First-principles data

| Crystal | Symmetry | Functional | Remark | Result | experimental value |
|---|---|---|---|---|---|
| C15 Cr2Zr | Fd-3m | DFT (PBEsol) | - | volumetric mass density 7.399 g/cm³; ⟨dNN⟩ 2.636 Å; cell parameter a 7.051 Å; mean bond length between the Zr site and its 16 nearest neighbours 2.956 Å | a = 7.205 Å (C15); Cr2Zr (phase not stated): density = 6.8 g/cm³ |
| Y3GaN2 | P63/mmc | r2SCAN meta-GGA | - | volumetric mass density 5.59 g/cm³; decomposition energy (negative if stable) 117 meV/atom; cohesive energy Ec 5.57 eV per atom; DOS at the Fermi level 0.33 per eV per atom | - |
| Pd2NiTi | P4/mmm, tetragonal | r2SCAN meta-GGA | - | volumetric mass density 9.691 g/cm³; ⟨dNN⟩ 2.676 Å; average distance d_avg from Ni to the 12 nearest atoms 2.685 Å; average distance d_avg from Pd to the 12 nearest atoms 2.685 Å | - |
| amorphous Ge11As19Se70 | - | r²SCAN+rVV10 | a learned potential made the glass | specific mass 4.26 g/cm³ | - |
| ScRbP4O12 | C2/c, monoclinic | r²SCAN+rVV10 | - | volumetric mass density 3.37 g/cm³; decomposition energy (negative if stable) 21 meV/atom; cohesive energy Ec 5.60 eV per atom | - |
| Co3ZrMgCaNaSi3 | P4/nmm, tetragonal | r²SCAN+rVV10 | - | volumetric mass density 4.02 g/cm³; decomposition energy (negative if stable) 24 meV/atom; cohesive energy Ec 4.57 eV per atom; DOS at the Fermi level 0.43 per eV per atom | - |
| Zr2Ni3Ir | R-3m | r2SCAN meta-GGA | - | volumetric mass density 10.49 g/cm³; ⟨dNN⟩ 2.605 Å; cell parameter a 4.891 Å; c-axis lattice parameter 12.62 Å; average distance d_avg from Ni to the 6 nearest atoms 2.475 Å; average distance d_avg from Ir to the 6 nearest atoms 2.533 Å | - |
| AlGa2As3 | P-3m1, trigonal | r2SCAN meta-GGA | - | volumetric mass density 5.779 g/cm³; ⟨dNN⟩ 2.643 Å; cell parameter a 3.756 Å; c-axis lattice parameter 9.201 Å; mean bond length between the Ga site and its 6 nearest neighbours 2.669 Å | - |
| AlAgGeTe4 | I-4, tetragonal | r²SCAN+rVV10 | - | volumetric mass density 5.51 g/cm³; decomposition energy (negative if stable) -6 meV/atom; cohesive energy Ec 3.25 eV per atom | - |
| InPd2Ba | Pmmn, orthorhombic | r2SCAN meta-GGA | - | volumetric mass density 7.45 g/cm³; decomposition energy (negative if stable) -15 meV/atom; cohesive energy Ec 3.86 eV per atom; DOS at the Fermi level 0.34 per eV per atom | - |
| amorphous 73.4SiO2·20.2MgO·6.4B2O3 | - | r²SCAN+rVV10 | a learned potential made the glass | gravimetric density 2.350 g/cm³; modulus of elasticity 68.997 GPa; mean cationic coordination number ⟨CN⟩ 4.018; average bond length 1.688 Å; energy of formation from the elements -2.905 eV per atom | - |
| C14 Co2Mg | - | r2SCAN meta-GGA | - | volumetric mass density 5.97 g/cm³; cohesive energy Ec 3.70 eV per atom | - |
| Cu7BiO12 | Im-3, cubic | r²SCAN+U | - | volumetric mass density 7.27 g/cm³; decomposition energy (negative if stable) 115 meV/atom | - |
| CaMg6Ga | Amm2 | r2SCAN meta-GGA | elastically unstable | volumetric mass density 2.27 g/cm³ | - |
| Ta3N | C222_1, orthorhombic | r2SCAN meta-GGA | - | volumetric mass density 15.67 g/cm³; cohesive energy Ec 7.91 eV per atom; DOS at the Fermi level 0.407 per eV per atom | - |
| VNbK2S4 | P-6m2, hexagonal | DFT (PBEsol) | - | volumetric mass density 3.873 g/cm³; ⟨dNN⟩ 2.592 Å; cell parameter a 3.365 Å; c-axis lattice parameter 15.31 Å; mean bond length between the K site and its 6 nearest neighbours 3.050 Å | - |
| CrNi2S4 | I-42m, tetragonal | r²SCAN+rVV10 | - | volumetric mass density 3.886 g/cm³; ⟨dNN⟩ 2.139 Å; cell parameter a 5.157 Å; c-axis lattice parameter 9.566 Å; mean bond length between the Ni site and its 4 nearest neighbours 2.182 Å | - |
| TiCoSi | Pnma | r2SCAN meta-GGA | - | volumetric mass density 5.80 g/cm³; decomposition energy (negative if stable) -39 meV/atom; cohesive energy Ec 5.46 eV per atom; DOS at the Fermi level 0.45 per eV per atom | - |
| Zr15Y16GeO56 | R-3m, rhombohedral | r2SCAN meta-GGA | - | volumetric mass density 5.45 g/cm³; decomposition energy (negative if stable) 53 meV/atom; cohesive energy Ec 7.28 eV per atom | - |
| Hg2W9O27 | P-62m | HSE06 hybrid DFT | - | volumetric mass density 7.61 g/cm³; decomposition energy (negative if stable) 58 meV/atom | - |
| MnAg2GeSe4 | I-42m, tetragonal | r2SCAN meta-GGA | - | volumetric mass density 5.360 g/cm³; ⟨dNN⟩ 2.472 Å; cell parameter a 5.773 Å; c-axis lattice parameter 12.26 Å; mean bond length between the Ag site and its 4 nearest neighbours 2.635 Å | - |
| Ni6Sc2B | Fm-3m, cubic | r2SCAN meta-GGA | - | volumetric mass density 7.10 g/cm³ | - |
| Al3Ni5 | Cmmm, orthorhombic | DFT (PBEsol) | - | volumetric mass density 6.870 g/cm³; ⟨dNN⟩ 2.426 Å; cell parameter a 6.564 Å; b-axis lattice constant 7.397 Å; c-axis lattice parameter 3.727 Å; average distance d_avg from Ni to the 8 nearest atoms 2.483 Å | density = 6.7 g/cm³ |
| amorphous Co62Zr9Mo6B23 | - | r2SCAN meta-GGA | a learned potential made the glass | specific mass 8.13 g/cm³ | - |
| AlGaSb2 | P-4m2, tetragonal | r²SCAN+rVV10 | - | volumetric mass density 4.90 g/cm³; decomposition energy (negative if stable) 2 meV/atom; cohesive energy Ec 3.31 eV per atom | - |
| Cu2CdSiSe4 | Pmn21 | r2SCAN meta-GGA | - | volumetric mass density 5.41 g/cm³; decomposition energy (negative if stable) -3 meV/atom; cohesive energy Ec 3.43 eV per atom | - |
| Nb2Mo2SiC3 | P63/mmc | r2SCAN meta-GGA | - | volumetric mass density 7.60 g/cm³; cohesive energy Ec 6.83 eV per atom; DOS at the Fermi level 0.394 per eV per atom | - |
| amorphous 95.3ZrO2·4.7Ta2O5 | - | r²SCAN+rVV10 | a learned potential made the glass | gravimetric density 5.858 g/cm³; modulus of elasticity 138.697 GPa; mean cationic coordination number ⟨CN⟩ 6.579; average bond length 2.128 Å; energy of formation from the elements -3.602 eV per atom | - |
| OsFeO4 | P2_12_12, orthorhombic | r²SCAN+U | - | volumetric mass density 8.16 g/cm³; decomposition energy (negative if stable) -27 meV/atom | - |
| BeCd3SSe3 | P3m1, trigonal | DFT (PBEsol) | - | volumetric mass density 5.198 g/cm³; ⟨dNN⟩ 2.459 Å; cell parameter a 4.067 Å; c-axis lattice parameter 13.72 Å; mean bond length between the Be site and its 4 nearest neighbours 2.354 Å | - |
| HfTh2C2Se2 | I4/mmm, tetragonal | r2SCAN meta-GGA | - | volumetric mass density 9.69 g/cm³; cohesive energy Ec 6.72 eV per atom; DOS at the Fermi level 0.103 per eV per atom | - |
| quartz-type BAsO4 | P3121 | r2SCAN meta-GGA | - | volumetric mass density 4.00 g/cm³; decomposition energy (negative if stable) 30 meV/atom; cohesive energy Ec 5.20 eV per atom | density = 4.004 g/cm³ (high-pressure trigonal, quartz type, calculated from X-ray cell) |